| crystal | symmetry | theory | result |
|---|---|---|---|
| HfZr3Bi2As2 | P3m1 | DFT (r2SCAN) | Bi 6p electron count per atom (filled states) 3.6; band center ε_6p − EF of occupied Bi states -2.86 eV; As 4s electron count per atom (filled states) 1.5; band center ε_4s − EF of occupied As states -12.00 eV; As 4p electron count per atom (filled states) 3.7; band center ε_4p − EF of occupied As states -4.14 eV |
| Ra2ThTiO6 | Fm-3m | DFT (r2SCAN) | Th 6d electron count per atom (filled states) 1.6; centroid of the occupied Th 6d PDOS (E_VBM = 0) -2.55 eV; Th 5f electron count per atom (filled states) 0.8; centroid of the occupied Th 5f PDOS (E_VBM = 0) -1.43 eV; Ti 3d electron count per atom (filled states) 1.9; centroid of the occupied Ti 3d PDOS (E_VBM = 0) -2.62 eV |
| Sc4NiPt5 | C2/m | DFT (r2SCAN) | Sc 3d electron count per atom (filled states) 1.8; band center ε_3d − EF of occupied Sc states -2.76 eV; Ni 3d electron count per atom (filled states) 8.9; band center ε_3d − EF of occupied Ni states -1.50 eV; Pt 5d electron count per atom (filled states) 9.0; band center ε_5d − EF of occupied Pt states -3.62 eV |
| Y2MnZnC | P4/mmm | DFT (r2SCAN) | C 2p electron count per atom (filled states) 3.5; band center ε_2p − EF of occupied C states -2.82 eV |
| PdH2S4O14 | P21/c | r2SCAN+rVV10 | O 2p electron count per atom (filled states) 4.7; centroid of the occupied O 2p PDOS (E_VBM = 0) -4.05 eV |
| Y6Pt2S | P2_1/c | DFT (r2SCAN) | Y 4d electron count per atom (filled states) 2.0; band center ε_4d − EF of occupied Y states -1.88 eV; Pt 5d electron count per atom (filled states) 9.0; band center ε_5d − EF of occupied Pt states -3.55 eV; S 3p electron count per atom (filled states) 4.6; band center ε_3p − EF of occupied S states -5.06 eV |
| RbK3Au2Sb2 | Pm | r2SCAN+rVV10 | Sb 5s electron count per atom (filled states) 1.7; centroid of the occupied Sb 5s PDOS (E_VBM = 0) -8.47 eV; Sb 5p electron count per atom (filled states) 4.4; centroid of the occupied Sb 5p PDOS (E_VBM = 0) -1.38 eV |
| Ce6O5N | C2/m | DFT (r2SCAN) | N 2p electron count per atom (filled states) 3.8; band center ε_2p − EF of occupied N states -3.43 eV |
| La2Rh2Ge | C2/c | DFT (r2SCAN) | La 5d electron count per atom (filled states) 2.1; band center ε_5d − EF of occupied La states -2.45 eV; La 4f electron count per atom (filled states) 0.2; band center ε_4f − EF of occupied La states -1.91 eV; Rh 4d electron count per atom (filled states) 8.3; band center ε_4d − EF of occupied Rh states -2.49 eV |
| orthorhombic BaF2 | Pnma | DFT (r2SCAN) | Ba 5p electron count per atom (filled states) 5.9; centroid of the occupied Ba 5p PDOS (E_VBM = 0) -8.31 eV; F 2p electron count per atom (filled states) 5.8; centroid of the occupied F 2p PDOS (E_VBM = 0) -0.76 eV |
| Bi2Ga4O9 | Pbam | DFT (r2SCAN) | Ga 4p electron count per atom (filled states) 0.8; centroid of the occupied Ga 4p PDOS (E_VBM = 0) -3.29 eV; O 2p electron count per atom (filled states) 5.0; centroid of the occupied O 2p PDOS (E_VBM = 0) -2.17 eV |
| C6H18N16O6 | P-1 | r2SCAN+rVV10 | C 2p electron count per atom (filled states) 2.0; centroid of the occupied C 2p PDOS (E_VBM = 0) -5.61 eV; H 1s electron count per atom (filled states) 0.5; centroid of the occupied H 1s PDOS (E_VBM = 0) -7.29 eV; O 2p electron count per atom (filled states) 4.6; centroid of the occupied O 2p PDOS (E_VBM = 0) -3.64 eV |
| Cm2Sb | I4/mmm | r2SCAN+rVV10 | Sb 5p electron count per atom (filled states) 3.5; band center ε_5p − EF of occupied Sb states -3.16 eV |
| NpFe4Al8 | I4/mmm | DFT (r2SCAN) | Al 3p electron count per atom (filled states) 2.2; band center ε_3p − EF of occupied Al states -3.71 eV |
| HfZr2Ir2In3 | Amm2 | DFT (r2SCAN) | In 5s electron count per atom (filled states) 1.1; band center ε_5s − EF of occupied In states -6.26 eV; In 5p electron count per atom (filled states) 2.3; band center ε_5p − EF of occupied In states -3.16 eV |
| C18H16ClN3O2 | P-1 | r2SCAN+rVV10 | N 2p electron count per atom (filled states) 3.3; centroid of the occupied N 2p PDOS (E_VBM = 0) -4.44 eV; Cl 3p electron count per atom (filled states) 5.1; centroid of the occupied Cl 3p PDOS (E_VBM = 0) -3.52 eV |